First-principles data

[rev-vdW-DF2] trigonal Se: conventional cell volume (3 atoms) = 75.66 Å³
[DFT-PBE] GeCu2O4 (space group No. 121): conventional cell volume (Z = 2) = 171.0 Å³
[DFT-PBEsol] Cs2LiInCl6 (space group P4/mmm): conventional cell volume (10 atoms) = 278.9 Å³
[PET-OMat-S (machine-learned potential)] MnReAl10 (space group No. 44): conventional cell volume = 357.1 Å³, number of formula units Z = 2, volume per atom = 14.88 Å³
[MACE-MPA-0 (machine-learned potential)] Cs3AgCl4 (space group No. 221): conventional cell volume = 311.9 Å³, number of formula units Z = 1
[r2SCAN+rVV10] CdCl2-type CoCl2: conventional cell volume (hexagonal axes) = 200.8 Å³, number of atoms in the cell = 9
[DFT-r2SCAN] Hf5ZrS8 (space group Pm): conventional cell volume = 267.7 Å³, number of formula units Z = 1
[PET-MAD-S 1.6 (machine-learned potential)] Cd2HgS2Se (space group P3m1): conventional cell volume = 160.6 Å³, number of formula units Z = 1
[DFT-r2SCAN] Ba3Y(BO3)3 (space group R-3): conventional cell volume (hexagonal axes, 96 atoms) = 1381 Å³
[DFT-r2SCAN] Ir2Cu3 (space group No. 166): conventional cell volume (hexagonal axes, Z = 3) = 192.8 Å³
[DFT-r2SCAN] LiAu2In (space group No. 225): conventional cell volume = 280.8 Å³, number of formula units Z = 4
[DFT-r2SCAN] PtCdSi (space group P4/nmm): conventional cell volume (6 atoms) = 111.1 Å³